{"formula": "Sc2Ge", "sg": "Pnma, No. 62", "xc": "r2SCAN", "NN Sc–Ge separation [Å]": 2.80}